Compound & Symmetry & Functional & Mean linear thermal expansion at 300 K by PBEsol [10⁻⁶/K] & Mean linear thermal expansion from 300 to 1000 K by PBEsol [10⁻⁶/K] & Mean Grüneisen parameter at 300 K by PBEsol & Thermal pressure coefficient at 300 K by PBEsol [MPa/K] \\
\hline
Fe$_{7}$Co & Im-3m & PBEsol, quasi-harmonic to first order & 8.07 & 8.6 & 1.46 & 5.06 \\